{"compound": "non-crystalline Si0.68Mg0.32O0.84N0.56", "method": "r2SCAN+rVV10", "remark": "a learned potential made the glass", "optical dielectric constant": 3.07, "relative permittivity εr (static)": 7.90}
{"compound": "non-crystalline Zr0.6La0.4O1.096N0.47", "method": "r2SCAN+rVV10", "remark": "a learned potential made the glass", "optical dielectric constant": 5.31, "relative permittivity εr (static)": 27.3}